Calculated properties

Q: What does r2SCAN meta-GGA give for UPd5Al2 in I4/mmm?
A: The interband imaginary permittivity ε″ at 3 eV is 16 and the interband imaginary permittivity ε″ at 5 eV is 9.4.

Q: What does r2SCAN meta-GGA give for ZnHfSi in #62?
A: The interband imaginary permittivity ε″ at 3 eV is 16 and the interband imaginary permittivity ε″ at 5 eV is 12.

Task: estimate the r2SCAN meta-GGA result for Ga3InAg4Ca2 in #115.
Answer: interband imaginary permittivity ε″ at 0.5 eV 69, interband imaginary permittivity ε″ at 0.75 eV 41, interband imaginary permittivity ε″ at 1 eV 23, interband imaginary permittivity ε″ at 1.25 eV 17, interband imaginary permittivity ε″ at 1.5 eV 17 and interband imaginary permittivity ε″ at 2 eV 11

Task: estimate the r2SCAN meta-GGA result for Ni3Ho2B6 in #65.
Answer: interband imaginary permittivity ε″ at 3 eV 12 and interband imaginary permittivity ε″ at 5 eV 6.2

Task: estimate the r2SCAN meta-GGA result for CaPt6Al12 in R-3m.
Answer: interband imaginary permittivity ε″ at 0.5 eV 38, interband imaginary permittivity ε″ at 0.75 eV 22, interband imaginary permittivity ε″ at 1 eV 20, interband imaginary permittivity ε″ at 1.25 eV 25, interband imaginary permittivity ε″ at 1.5 eV 28 and interband imaginary permittivity ε″ at 2 eV 27

Q: What does r2SCAN meta-GGA give for Ni5Cu2Ga2 in C2/m?
A: The interband imaginary permittivity ε″ at 3 eV is 10 and the interband imaginary permittivity ε″ at 5 eV is 8.1.

Task: estimate the r2SCAN meta-GGA result for In2MgCa3 in #65.
Answer: interband imaginary permittivity ε″ at 3 eV 7.0 and interband imaginary permittivity ε″ at 5 eV 2.9

Task: estimate the r2SCAN meta-GGA result for Ti2Ta3Nb2 in C2/m.
Answer: interband imaginary permittivity ε″ at 3 eV 16 and interband imaginary permittivity ε″ at 5 eV 17

Q: What does r2SCAN meta-GGA give for BaIn2Sn3 in P6/mmm?
A: The interband imaginary permittivity ε″ at 0.5 eV is 118, the interband imaginary permittivity ε″ at 0.75 eV is 66, the interband imaginary permittivity ε″ at 1 eV is 32, the interband imaginary permittivity ε″ at 1.25 eV is 25, the interband imaginary permittivity ε″ at 1.5 eV is 22 and the interband imaginary permittivity ε″ at 2 eV is 17.

Q: What does r2SCAN meta-GGA give for La4Mg3In in R-3m?
A: The interband imaginary permittivity ε″ at 3 eV is 10 and the interband imaginary permittivity ε″ at 5 eV is 4.2.

Task: estimate the r2SCAN meta-GGA result for ZnAgTi2 in #99.
Answer: interband imaginary permittivity ε″ at 3 eV 11 and interband imaginary permittivity ε″ at 5 eV 6.9

Q: What does r2SCAN meta-GGA give for MgZnSn2 in P4/mmm?
A: The interband imaginary permittivity ε″ at 3 eV is 10 and the interband imaginary permittivity ε″ at 5 eV is 2.0.

Q: What does r2SCAN meta-GGA give for Zn5ScY4 in #123?
A: The interband imaginary permittivity ε″ at 3 eV is 13 and the interband imaginary permittivity ε″ at 5 eV is 4.7.

Task: estimate the r2SCAN meta-GGA result for Sr2Cu4InSn3 in P-4m2.
Answer: interband imaginary permittivity ε″ at 0.5 eV 47, interband imaginary permittivity ε″ at 0.75 eV 31, interband imaginary permittivity ε″ at 1 eV 19, interband imaginary permittivity ε″ at 1.25 eV 18, interband imaginary permittivity ε″ at 1.5 eV 16 and interband imaginary permittivity ε″ at 2 eV 12

Q: What does r2SCAN meta-GGA give for Sn2PdMgSr in #119?
A: The interband imaginary permittivity ε″ at 3 eV is 8.9 and the interband imaginary permittivity ε″ at 5 eV is 6.4.

Q: What does r2SCAN meta-GGA give for SnAu6Ag in #38?
A: The interband imaginary permittivity ε″ at 0.5 eV is 114, the interband imaginary permittivity ε″ at 0.75 eV is 50, the interband imaginary permittivity ε″ at 1 eV is 37, the interband imaginary permittivity ε″ at 1.25 eV is 27, the interband imaginary permittivity ε″ at 1.5 eV is 15 and the interband imaginary permittivity ε″ at 2 eV is 9.2.